Calculated properties

We ran r²SCAN+rVV10 with HSE06 band edges on a Ca(OH)2/PtS2 heterobilayer and found that its conduction-band offset (Ca(OH)2 minus PtS2) is 3.20 eV.